Computed values

Li₈PbO₆ (octalithium plumbate) [No. 148], Sm dopant on a Pb site / r2SCAN with HSE06 band edges (remark: further charges may be stable) / zero phonon line (electron capture at charge 0) 2.61 eV / relaxation energy (electron capture at charge 0) 0.82 eV / mean phonon energy (electron capture at charge 0) 71 meV / lower bound on the Huang Rhys factor (electron capture at charge 0) 11.5 / classical barrier to nonradiative capture (electron capture at charge 0) 0.97 eV / emission peak if radiative (electron capture at charge 0) 1.79 eV
stibnite-type BiSbSe3, Se_Sb / r2SCAN+rVV10 with HSE06 band edges / zero phonon line (hole capture at charge 0) 0.73 eV / relaxation energy (hole capture at charge 0) 0.35 eV / mean phonon energy (hole capture at charge 0) 9 meV / lower bound on the Huang Rhys factor (hole capture at charge 0) 39.3 / classical barrier to nonradiative capture (hole capture at charge 0) 0.10 eV / emission peak if radiative (hole capture at charge 0) 0.38 eV
orthorhombic KGaH4 (potassium gallium hydride) [Pnma], V_H, Wyckoff 8d, x = 0.08, y = 0.02, z = 0.82 / r2SCAN with HSE06 band edges (remark: further charges may be stable) / zero phonon line (hole capture at charge 0) 3.87 eV / relaxation energy (hole capture at charge 0) 2.32 eV / mean phonon energy (hole capture at charge 0) 58 meV / classical barrier to nonradiative capture (hole capture at charge 0) 0.26 eV / emission peak if radiative (hole capture at charge 0) 1.56 eV / emission width at 300 K (hole capture at charge 0) 0.96 eV
monoclinic Al2Ca4O11Si2 [C2], Ti_Al / r2SCAN with HSE06 band edges / zero phonon line (hole capture at charge 0) 4.25 eV / relaxation energy (hole capture at charge 0) 1.26 eV / mean phonon energy (hole capture at charge 0) 86 meV / lower bound on the Huang Rhys factor (hole capture at charge 0) 14.7 / classical barrier to nonradiative capture (hole capture at charge 0) 1.77 eV / emission peak if radiative (hole capture at charge 0) 2.99 eV
LiTaO3 [Pnma], Ta on Li's site / r2SCAN with HSE06 band edges (remark: further charges may be stable) / zero phonon line (hole capture at charge +3) 3.14 eV / relaxation energy (hole capture at charge +3) 0.77 eV / mean phonon energy (hole capture at charge +3) 73 meV / lower bound on the Huang Rhys factor (hole capture at charge +3) 10.5 / classical barrier to nonradiative capture (hole capture at charge +3) 1.83 eV / emission peak if radiative (hole capture at charge +3) 2.37 eV
tetragonal CaO2Sr [I41/amd], N_O / r2SCAN with HSE06 band edges / zero phonon line (hole capture at charge -1) 2.62 eV / mean phonon energy (hole capture at charge -1) 48 meV
V2Te2O9 [P21/c], Sb on Te's site, site 4e at 0.46 0.22 0.56 / r2SCAN with HSE06 band edges / zero phonon line (electron capture at charge 0) 2.19 eV / relaxation energy (electron capture at charge 0) 0.77 eV / mean phonon energy (electron capture at charge 0) 66 meV / lower bound on the Huang Rhys factor (electron capture at charge 0) 11.7 / classical barrier to nonradiative capture (electron capture at charge 0) 0.65 eV / emission peak if radiative (electron capture at charge 0) 1.42 eV
antifluorite Na2S [Fm-3m], O on S's site / r2SCAN with HSE06 band edges / zero phonon line (electron capture at charge +1) 2.70 eV / relaxation energy (electron capture at charge +1) 0.93 eV / mean phonon energy (electron capture at charge +1) 25 meV / lower bound on the Huang Rhys factor (electron capture at charge +1) 37.8 / classical barrier to nonradiative capture (electron capture at charge +1) 0.84 eV / emission peak if radiative (electron capture at charge +1) 1.77 eV
Lu6Ge4O17 [P2/c], Ge on Lu's site, site 4g at 0.33 0.41 0.69 / r2SCAN with HSE06 band edges (remark: further charges may be stable) / zero phonon line (hole capture at charge -1) 3.28 eV / relaxation energy (hole capture at charge -1) 1.27 eV / mean phonon energy (hole capture at charge -1) 55 meV / lower bound on the Huang Rhys factor (hole capture at charge -1) 22.8 / classical barrier to nonradiative capture (hole capture at charge -1) 0.80 eV / emission peak if radiative (hole capture at charge -1) 2.02 eV
V2O5 [Cmcm], interstitial H / r2SCAN+rVV10 with HSE06 band edges (remark: further charges may be stable) / zero phonon line (hole capture at charge 0) 2.98 eV / relaxation energy (hole capture at charge 0) 0.58 eV / mean phonon energy (hole capture at charge 0) 95 meV / classical barrier to nonradiative capture (hole capture at charge 0) 2.49 eV / emission peak if radiative (hole capture at charge 0) 2.40 eV / emission width at 300 K (hole capture at charge 0) 0.57 eV
monoclinic CdMg5S6 [C2/m], N_S, on the 8j site with fractional coordinates 0.24, 0.17, 0.25 / r2SCAN with HSE06 band edges / zero phonon line (electron capture at charge 0) 2.59 eV / relaxation energy (electron capture at charge 0) 0.80 eV / mean phonon energy (electron capture at charge 0) 33 meV / lower bound on the Huang Rhys factor (electron capture at charge 0) 24.3 / classical barrier to nonradiative capture (electron capture at charge 0) 0.99 eV / emission peak if radiative (electron capture at charge 0) 1.78 eV
KNa2YSi6O15 [Imma], K vacancy / r2SCAN with HSE06 band edges (remark: further charges may be stable) / zero phonon line (electron capture at charge 0) 4.88 eV / relaxation energy (electron capture at charge 0) 1.55 eV / mean phonon energy (electron capture at charge 0) 79 meV / lower bound on the Huang Rhys factor (electron capture at charge 0) 19.5 / classical barrier to nonradiative capture (electron capture at charge 0) 1.80 eV / emission peak if radiative (electron capture at charge 0) 3.34 eV